Compound & Space group & Theory & Result \\
\hline
rhombohedral Sc2Ba9Si6O24 & R-3, rhombohedral & DFT-r2SCAN & energy above hull 0.0 meV/atom; cohesive energy 6.32 eV/atom; density 5.03 g/cm³ \\
CsK3Na2Sb2 & P3m1 & r2SCAN+rVV10 & energy above hull 25 meV/atom; cohesive energy 1.99 eV/atom; density 2.87 g/cm³; formation energy with spin-orbit coupling -0.568 eV/atom \\